Task: estimate the SCAN result for Cu3Au-type PdAu$_{3}$.
Answer: total energy with respect to the Pmm2 structure -31.63 meV/atom